{"formula": "Ga2Al3PSb4", "sg": "R3m", "xc": "r2SCAN", "wavenumber of the lowest-lying optical phonon at the Brillouin zone centre (negative if imaginary) [cm^-1]": 39.30}
{"formula": "Ga2GeSe", "sg": "I-42d", "case": "under 4 GPa pressure", "xc": "LDA", "wavenumber of the lowest-lying optical phonon at the Brillouin zone centre (negative if imaginary) [cm^-1]": 55.93}
{"formula": "AlC2", "sg": "P6/mmm", "case": "fixed AlB2 cell", "xc": "PET-OMat-S (machine-learned potential)", "wavenumber of the lowest-lying optical phonon at the Brillouin zone centre (negative if imaginary) [cm^-1]": -812.8}
{"formula": "MgZn5S3Se3", "sg": "P3m1", "xc": "PET-OMat-S (machine-learned potential)", "wavenumber of the lowest-lying optical phonon at the Brillouin zone centre (negative if imaginary) [cm^-1]": 32.99, "average κL at room temperature [W/m·K]": 9.312, "phonon thermal conductivity κph in the plane normal to c at room temperature [W/m·K]": 10.14, "lattice thermal conductivity in the c direction at room temperature [W/m·K]": 7.647, "κl,avg (300 K, no isotope scattering) [W/m·K]": 9.617}
{"formula": "GaAl3Sb4", "sg": "P-4m2", "xc": "PBEsol", "wavenumber of the lowest-lying optical phonon at the Brillouin zone centre (negative if imaginary) [cm^-1]": 51.29, "average κL at room temperature [W/m·K]": 31.99, "phonon thermal conductivity κph in the plane normal to c at room temperature [W/m·K]": 32.40, "lattice thermal conductivity in the c direction at room temperature [W/m·K]": 31.17, "κl,avg (300 K, no isotope scattering) [W/m·K]": 32.54}
{"formula": "Fe5Si", "sg": "Cmmm", "xc": "PBEsol", "remark": "doubtful: it relaxed to a cell whose proportions differ from the given one's by over 8%", "wavenumber of the lowest-lying optical phonon at the Brillouin zone centre (negative if imaginary) [cm^-1]": 132.4}
{"formula": "LaY2NC2", "sg": "P-3m1", "case": "under biaxial strain of +2% in the (0001) plane", "xc": "PBEsol", "wavenumber of the lowest-lying optical phonon at the Brillouin zone centre (negative if imaginary) [cm^-1]": 104.9}
{"formula": "Sc2C", "sg": "P-3m1", "case": "under biaxial strain of -1% in the (0001) plane", "xc": "PET-OMat-S (machine-learned potential)", "wavenumber of the lowest-lying optical phonon at the Brillouin zone centre (negative if imaginary) [cm^-1]": 200.1}
{"formula": "NaYIn2Br6", "sg": "R3", "xc": "r2SCAN", "wavenumber of the lowest-lying optical phonon at the Brillouin zone centre (negative if imaginary) [cm^-1]": 29.34}
{"formula": "Mn4Pt4BiSb3", "sg": "P-43m", "xc": "PBEsol", "wavenumber of the lowest-lying optical phonon at the Brillouin zone centre (negative if imaginary) [cm^-1]": 67.97}
{"formula": "Al4AsS3", "sg": "I4/mmm", "case": "+2.4% uniaxial strain parallel to [001]", "xc": "CHGNet 0.3.0 (machine-learned potential)", "wavenumber of the lowest-lying optical phonon at the Brillouin zone centre (negative if imaginary) [cm^-1]": -502.5}
{"formula": "Ca2H2O2ClBr", "sg": "P3m1", "case": "on the lattice of Pb2H2O2ClBr", "xc": "PBEsol", "wavenumber of the lowest-lying optical phonon at the Brillouin zone centre (negative if imaginary) [cm^-1]": 44.49, "average ε∞": 2.951, "n∞ (orientational average)": 1.718, "extraordinary minus ordinary refractive index": -0.025}
{"formula": "In4AlN5", "sg": "I-4m2", "xc": "GFN1-xTB (tight binding)", "wavenumber of the lowest-lying optical phonon at the Brillouin zone centre (negative if imaginary) [cm^-1]": 55.87}
{"formula": "TaSnSe2", "sg": "P-6m2", "case": "-2.25% uniaxial strain along [1-100]", "xc": "MACE-MPA-0 (machine-learned potential)", "wavenumber of the lowest-lying optical phonon at the Brillouin zone centre (negative if imaginary) [cm^-1]": 25.90}
{"formula": "In3Ga3Sb2P4", "sg": "Cm", "xc": "CHGNet 0.3.0+D3(BJ) (machine-learned potential)", "wavenumber of the lowest-lying optical phonon at the Brillouin zone centre (negative if imaginary) [cm^-1]": 16.70}
{"formula": "Sn2PtSSe5", "sg": "P3m1", "xc": "rVV10", "wavenumber of the lowest-lying optical phonon at the Brillouin zone centre (negative if imaginary) [cm^-1]": 23.03}
{"formula": "Zn5S3Te2", "sg": "Imm2", "xc": "PBEsol", "wavenumber of the lowest-lying optical phonon at the Brillouin zone centre (negative if imaginary) [cm^-1]": 47.45}
{"formula": "MgGa2O4", "sg": "R3m", "xc": "PBEsol", "wavenumber of the lowest-lying optical phonon at the Brillouin zone centre (negative if imaginary) [cm^-1]": 127.0, "average κL at room temperature [W/m·K]": 17.45, "phonon thermal conductivity κph in the plane normal to c at room temperature [W/m·K]": 17.56, "lattice thermal conductivity in the c direction at room temperature [W/m·K]": 17.23, "κl,avg (300 K, no isotope scattering) [W/m·K]": 17.59, "lab value": "MgGa2O4 (spinel, Fd-3m): thermal conductivity 16.26 W/(m K) (single crystal, 298 K)"}
{"formula": "PtGeSi", "sg": "P-62m", "xc": "PBEsol", "wavenumber of the lowest-lying optical phonon at the Brillouin zone centre (negative if imaginary) [cm^-1]": -85.64}
{"formula": "NbRuNiAl", "sg": "I-4m2", "case": "at 8 GPa", "xc": "PBEsol", "wavenumber of the lowest-lying optical phonon at the Brillouin zone centre (negative if imaginary) [cm^-1]": 169.6}
{"formula": "Lu2PdAg", "sg": "P4/mmm", "case": "fixed Y2PdAg cell", "xc": "HSE06", "wavenumber of the lowest-lying optical phonon at the Brillouin zone centre (negative if imaginary) [cm^-1]": 59.74}
{"formula": "Cs2HgSe", "sg": "Fm-3m", "xc": "vdW-DF2", "wavenumber of the lowest-lying optical phonon at the Brillouin zone centre (negative if imaginary) [cm^-1]": 42.20}
{"formula": "Cd5S4Te", "sg": "R3m", "xc": "r2SCAN", "wavenumber of the lowest-lying optical phonon at the Brillouin zone centre (negative if imaginary) [cm^-1]": 22.46, "average κL at room temperature [W/m·K]": 4.274, "phonon thermal conductivity κph in the plane normal to c at room temperature [W/m·K]": 5.082, "κl,avg (300 K, no isotope scattering) [W/m·K]": 4.386}
{"formula": "CuSbTe2", "sg": "Pnma", "xc": "PBEsol", "wavenumber of the lowest-lying optical phonon at the Brillouin zone centre (negative if imaginary) [cm^-1]": 18.67}